Formula; Symmetry; Method; Result
CaLaZnIn; F-43m; r2SCAN+SOC; cell volume (Z = 4) 446.7 Å³
Y2Rh2Ge; C2/c; DFT-r2SCAN; "cell volume 396.6 Å³; number of formula units Z 4"